SrWF$_6$ in R$\bar{3}$, rhombohedral by r2SCAN+U -> cell volume V (hexagonal axes) 421.0 Å³, number of formula units Z 3
BiNb$_2$O$_6$F in Imma, orthorhombic by r2SCAN+rVV10 -> unit cell volume (Z = 4) 568.0 Å³, volume per atom 14.20 Å³
NaCdCO$_3$F in P$\bar{6}$m2, hexagonal by PBEsol -> volume of the unit cell (7 atoms) 92.09 Å³
YNiC$_2$ in Amm2, orthorhombic by r2SCAN -> cell volume V 96.97 Å³, number of formula units Z 2
Ca2LaMn2FeO9 in P-3c1 by r2SCAN+U -> conventional cell volume (30 atoms) 330.0 Å³
YSnGe in Cmcm, orthorhombic by r2SCAN+rVV10 -> conventional cell volume 282.5 Å³, number of formula units Z 4
Cd$_3$HfRh$_8$ in P3m1, trigonal by r2SCAN -> cell volume V 192.7 Å³, number of atoms in the cell 12, volume per atom 16.06 Å³
Fe$_2$Cr$_2$O$_9$ in C2/c, monoclinic by r2SCAN+U+rVV10 -> cell volume V (Z = 4) 856.4 Å³
LaRhTe in F$\bar{4}$3m, cubic by r2SCANh -> cell volume V (12 atoms) 304.3 Å³
C$_{10}$H$_{10}$O$_4$S$_2$ in P$\bar{1}$, triclinic by SevenNet-l3i5+D3(BJ) (machine-learned potential) (remark: doubtful: it relaxed to a cell whose proportions differ from the given one's by over 8%) -> cell volume (Z = 1) 255.1 Å³, volume per atom 9.813 Å³
Ag12AlGa5 in P-62m by r2SCAN -> unit cell volume 300.9 Å³, number of atoms in the cell 18
RhAl$_3$ in Pm$\bar{3}$n, cubic by r2SCAN -> cell volume V 115.6 Å³, number of atoms in the cell 8, volume per atom 14.45 Å³
BaLaSn$_2$O$_6$ in R32, rhombohedral by SevenNet-l3i5 (machine-learned potential) -> unit-cell volume (hexagonal axes) 450.0 Å³, number of formula units Z 3, volume per atom 15.00 Å³
BaScAuTe3 in Cmcm by optPBE-vdW -> cell volume (Z = 4) 746.9 Å³
TaNiPtZn in F222, orthorhombic by r2SCAN -> volume of the conventional unit cell (16 atoms) 228.2 Å³
C in Fd$\bar{3}$m, cubic by SevenNet-l3i5 (machine-learned potential) -> volume of the unit cell (8 atoms) 45.54 Å³, volume per atom 5.693 Å³
In$_2$AlN$_3$ in P3m1, trigonal by vdW-DF-cx -> unit-cell volume 84.53 Å³, number of formula units Z 1
NaAl(CO$_3$)(OH)$_2$ in Imma, orthorhombic by r2SCAN -> unit cell volume (40 atoms) 389.6 Å³
Al$_2$SeS in Pmn2$_1$, orthorhombic by PBE -> conventional cell volume 204.1 Å³, number of atoms in the cell 8, volume per atom 25.51 Å³
wolframite-type InNbO$_4$ by PET-MAD-S 1.6 (machine-learned potential) -> cell volume (12 atoms) 144.6 Å³
Rh$_3$Sn$_2$ in P$\bar{6}$m2, hexagonal by PBE -> unit cell volume 91.70 Å³, number of formula units Z 1
BaZn in Pm$\bar{3}$m, cubic by r2SCAN -> cell volume (Z = 1) 67.90 Å³, volume per atom 33.95 Å³
Sn3NbS3Se5 in P3m1 by r2SCAN+rVV10 -> unit cell volume (Z = 1) 289.6 Å³, volume per atom 24.14 Å³
SnHfO$_3$ in R$\bar{3}$, rhombohedral by r2SCAN+rVV10 -> conventional cell volume (hexagonal axes) 505.7 Å³, number of formula units Z 6
CdSO4 in Cmcm by HSE06 -> cell volume 322.8 Å³, number of atoms in the cell 24
rock salt InAs in Fm$\bar{3}$m, cubic by r2SCAN+SOC -> unit cell volume 183.4 Å³, number of atoms in the cell 8
RhCo$_3$N in Pm$\bar{3}$m, cubic by PET-OMat-S (machine-learned potential) -> unit cell volume (Z = 1) 53.92 Å³
U$_3$AsN$_4$ in P4/mmm, tetragonal by r2SCAN -> unit cell volume 122.8 Å³, number of formula units Z 1
SnMoSe$_4$ in P2/m, monoclinic by LDA -> cell volume V 135.5 Å³, number of formula units Z 1, volume per atom 22.59 Å³
MgCd$_2$SnO$_4$ in Amm2, orthorhombic by r2SCAN+D3(BJ) -> unit-cell volume 237.2 Å³, number of atoms in the cell 16, volume per atom 14.83 Å³
palmierite-type Ba$_3$Nb$_2$O$_8$ by HSEsol -> cell volume (hexagonal axes, Z = 3) 657.9 Å³, volume per atom 16.87 Å³
Fe$_3$Mo in Fm$\bar{3}$m, cubic by PBEsol -> volume of the conventional unit cell (16 atoms) 190.1 Å³, volume per atom 11.88 Å³